DFT results

| compound | symmetry | functional | unit-cell volume [Å³] | number of atoms in the cell |
|---|---|---|---|---|
| La1 Na1 O6 Ti2 | Cmmm | PBE | 237.4 | 20 |